r2SCAN+rVV10 predicts that Bi3Pt2Te (P-3m1, #164) has an electrons per atom (filled shells, Pt 5d) of 9.0, a band centre from the Fermi level (filled shells, Pt 5d) of -3.65 eV, an electrons per atom (filled shells, Bi 6s) of 1.9, a band centre from the Fermi level (filled shells, Bi 6s) of -10.96 eV, an electrons per atom (filled shells, Bi 6p) of 3.1 and a band centre from the Fermi level (filled shells, Bi 6p) of -3.01 eV.